Computed values

With MACE-MPA-0 (machine-learned potential), we obtain for SrHfN2O8 (P-3) a unit-cell volume of 144.9 Å³ and a number of atoms in the cell of 12.
With r²SCAN, we obtain for TiMoAl6 (Cmmm) a unit-cell volume of 242.2 Å³ and a number of atoms in the cell of 16.